| Compound | Space group | System | Functional | Remark | Result |
|---|---|---|---|---|---|
| Ti4ScHf3P4 | No. 107 | - | r2SCAN meta-GGA | - | lowest ω_opt(Γ) (< 0 if imaginary) 114.9 cm⁻¹ |
| LaZn3O4 | Pm-3n | - | SevenNet-0 (machine-learned potential) | - | lowest ω_opt(Γ) (< 0 if imaginary) 36.53 cm⁻¹ |
| Ti4Ga3Hg | I4/mmm | - | DFT (PBEsol) | - | lowest ω_opt(Γ) (< 0 if imaginary) 86.52 cm⁻¹ |
| ZnCdMg2O4 | No. 8 | (001) biaxial strain, ε = +1% | r2SCAN+D3(BJ)-ATM | - | lowest ω_opt(Γ) (< 0 if imaginary) 76.40 cm⁻¹; mean clamped-ion dielectric constant 3.654; long-wavelength refractive index n_∞ averaged over polarisation directions 1.911 |
| GaPtCa2O6 | No. 148 | at a pressure of 12 GPa | DFT (PBEsol) | - | lowest ω_opt(Γ) (< 0 if imaginary) 73.31 cm⁻¹ |
| BaAg2Br8 | I422 | - | PET-MAD-S 1.6 (machine-learned potential) | doubtful: it relaxed to a cell whose proportions differ from the given one's by over 8% | lowest ω_opt(Γ) (< 0 if imaginary) 22.37 cm⁻¹ |
| AlSiTe | R-3m | - | r2SCAN+rVV10 | - | lowest ω_opt(Γ) (< 0 if imaginary) 45.44 cm⁻¹; direction-averaged lattice contribution to the thermal conductivity at room temperature 21.18 W m-1 K-1; basal-plane (⊥ c) lattice thermal conductivity at room temperature 30.75 W m-1 K-1; average κ_L at room temperature (isotopically pure) 23.58 W m-1 K-1 |
| CuPdPtFe | No. 119 | - | MACE-MPA-0 (machine-learned potential) | - | lowest ω_opt(Γ) (< 0 if imaginary) 117.0 cm⁻¹ |
| CuRu3Ti4 | No. 47 | - | PET-OMat-S (machine-learned potential) | - | lowest ω_opt(Γ) (< 0 if imaginary) 75.79 cm⁻¹ |
| ZnMg3O4 | No. 25 | (001) biaxial strain, ε = +1.5% | DFT (PBEsol) | - | lowest ω_opt(Γ) (< 0 if imaginary) 100.4 cm⁻¹; direction-averaged lattice contribution to the thermal conductivity at room temperature 21.36 W m-1 K-1; average κ_L at room temperature (isotopically pure) 22.03 W m-1 K-1 |
| BiInSb2S6 | Cm | - | r2SCAN+D3(BJ) | - | lowest ω_opt(Γ) (< 0 if imaginary) 49.55 cm⁻¹ |
| TaMo5 | Cmmm | +2% biaxial strain in the (001) plane | DFT (PBEsol) | - | lowest ω_opt(Γ) (< 0 if imaginary) 155.4 cm⁻¹ |
| SnH4 | C2/c | at 3 GPa | optPBE-vdW | - | lowest ω_opt(Γ) (< 0 if imaginary) 46.53 cm⁻¹ |
| Ba3Lu2O7 | I4/mmm | - | MACE-MPA-0 (machine-learned potential) | - | lowest ω_opt(Γ) (< 0 if imaginary) 46.15 cm⁻¹ |
| TiOs2Pb | Fm-3m | - | PET-MAD-S 1.6 (machine-learned potential) | - | lowest ω_opt(Γ) (< 0 if imaginary) 150.4 cm⁻¹ |
| Hg4CdSeTe4 | R3m | +3.6% shear strain between [11-20] and [0001] | PET-OMat-S+D3(BJ) (machine-learned potential) | - | lowest ω_opt(Γ) (< 0 if imaginary) 13.05 cm⁻¹ |
| Cu2BeCl4 | No. 121 | at a pressure of 4 GPa | DFT (PBEsol) | - | lowest ω_opt(Γ) (< 0 if imaginary) 61.05 cm⁻¹ |
| MAX-phase GaV2C | - | (0001) biaxial strain, ε = +3% | HSE06 hybrid DFT | - | lowest ω_opt(Γ) (< 0 if imaginary) 103.2 cm⁻¹ |
| ZnHg2Cd2S5 | No. 160 | (0001) biaxial strain, ε = -1.5% | Stillinger-Weber (force field) | - | lowest ω_opt(Γ) (< 0 if imaginary) 38.97 cm⁻¹ |
| CuInAl3GaS8 | R3m | - | r2SCAN meta-GGA | - | lowest ω_opt(Γ) (< 0 if imaginary) 98.87 cm⁻¹ |
| MoCa2O5 | No. 5 | - | SevenNet-0 (machine-learned potential) | - | lowest ω_opt(Γ) (< 0 if imaginary) 149.0 cm⁻¹ |
| LiGaS2 | I-42d | - | DFT (PBEsol) | - | lowest ω_opt(Γ) (< 0 if imaginary) 111.5 cm⁻¹; mean clamped-ion dielectric constant 5.040; long-wavelength refractive index n_∞ averaged over polarisation directions 2.245; birefringence (n_e − n_o) 0.072 |
| IrAlLi2O4 | No. 10 | (100) biaxial strain, ε = -2% | r2SCAN meta-GGA | - | lowest ω_opt(Γ) (< 0 if imaginary) 154.3 cm⁻¹; mean clamped-ion dielectric constant 4.112; long-wavelength refractive index n_∞ averaged over polarisation directions 2.028 |
| Al2Pt2LaSc | No. 164 | at a pressure of 12 GPa | HSE06 hybrid DFT | - | lowest ω_opt(Γ) (< 0 if imaginary) 84.83 cm⁻¹ |
| ZrTi2S4Se2 | No. 156 | - | rVV10 | - | lowest ω_opt(Γ) (< 0 if imaginary) 24.84 cm⁻¹ |
| Cd7MgS8 | No. 156 | - | PET-OMat-S (machine-learned potential) | - | lowest ω_opt(Γ) (< 0 if imaginary) 41.19 cm⁻¹; direction-averaged lattice contribution to the thermal conductivity at room temperature 7.725 W m-1 K-1; basal-plane (⊥ c) lattice thermal conductivity at room temperature 7.398 W m-1 K-1; c-axis κ_lat at room temperature 8.379 W m-1 K-1; average κ_L at room temperature (isotopically pure) 7.964 W m-1 K-1 |
| Al2VNb | No. 139 | - | PET-MAD-S 1.6 (machine-learned potential) | - | lowest ω_opt(Γ) (< 0 if imaginary) 156.8 cm⁻¹ |
| Mg3HgTe4 | P-43m | - | DFT (PBEsol) | - | lowest ω_opt(Γ) (< 0 if imaginary) 30.34 cm⁻¹ |
| CuAuBa2 | No. 225 | constrained to the Ca2AuCu lattice | r2SCAN meta-GGA | - | lowest ω_opt(Γ) (< 0 if imaginary) 81.61 cm⁻¹ |
| Pd4W | No. 87 | - | EAM (force field) | - | lowest ω_opt(Γ) (< 0 if imaginary) 109.1 cm⁻¹ |
| Mg2Zr2PdAuIn2 | P-4m2 | - | SevenNet-l3i5 (machine-learned potential) | - | lowest ω_opt(Γ) (< 0 if imaginary) -42.77 cm⁻¹ |
| Mn8CN | No. 225 | - | r2SCAN meta-GGA | - | lowest ω_opt(Γ) (< 0 if imaginary) 108.2 cm⁻¹ |